We ran r2SCAN on Ti6CuGa2 [P-62m] and found that its plasma frequency is 1.91 eV, its rms Fermi velocity is 1.78 ×10⁵ m/s, its resistivity times mean free path is 26.2 ×10⁻¹⁶ Ω m², its lowest plasma frequency is 1.20 eV, its highest plasma frequency is 2.83 eV and its resistivity times mean free path along best axis is 12.9 ×10⁻¹⁶ Ω m².

When ordered Ba₃Sb₀.₅P₁.₅ [I4̄2d] is calculated with an estimate of the branch point (r2SCAN+rVV10), the height of the branch point above the valence-band top is 0.43 eV.

When a TmVO₄(001) slab [I4₁/a] (5.5-Å-thick slab) is calculated with HSE06, the surface electron affinity is 3.8 eV.

We ran r2SCAN+rVV10 on ordered CsGdSe₁.₅S₀.₅ [P3m1] and found that its distance to the next valence band of its spin is 0.00 eV.